Calculated properties

According to PET-OMAD-S (machine-learned potential), CaCd3O4 (Pm-3m) has a cell volume V (8 atoms) of 104.6 Å³ and a volume per atom of 13.08 Å³.
At the SCAN level, orthorhombic PtPd (Pmmn, orthorhombic) shows a cell volume V (Z = 2) of 58.87 Å³.
At the HSE06 level, cubic Mn3Ge (Fm-3m, cubic) shows a cell volume V (Z = 4) of 258.7 Å³.
At the r2SCAN level, tetragonal Y3ZnHgIn (I4/mmm, tetragonal) shows a cell volume V (Z = 4) of 599.3 Å³ and a volume per atom of 24.97 Å³.
At the LDA level, monoclinic CoFCl (P21/m, monoclinic) (remark: doubtful: it relaxed to a cell whose proportions differ from the given one's by over 8%) shows a cell volume V (Z = 2) of 84.23 Å³ and a volume per atom of 14.04 Å³.
At the r2SCAN level, monoclinic Ba2Ir3O8 (C2/m, monoclinic) shows a cell volume V of 393.4 Å³ and a number of atoms in the cell of 26.
At the CHGNet 0.3.0 (machine-learned potential) level, L10 NiFe (P4/mmm, tetragonal) shows a cell volume V of 22.38 Å³, a number of atoms in the cell of 2 and a volume per atom of 11.19 Å³.
According to r2SCAN+rVV10, tetragonal CsHg3Cl5 (I4mm, tetragonal) has a cell volume V (18 atoms) of 517.7 Å³.
According to r2SCAN+rVV10, chalcopyrite MgSnP2 has a cell volume V (Z = 4) of 396.8 Å³.
At the r2SCAN level, hexagonal VPH4Cl3 (P63mc, hexagonal) shows a cell volume V of 298.4 Å³ and a number of formula units Z of 2.
At the SCAN+rVV10 level, trigonal ZrPt2S3Se3 (P3m1, trigonal) shows a cell volume V of 189.3 Å³ and a number of atoms in the cell of 9.
According to PET-OMat-S (machine-learned potential), RbMgCrBr6 (P312) has a cell volume V (9 atoms) of 311.8 Å³.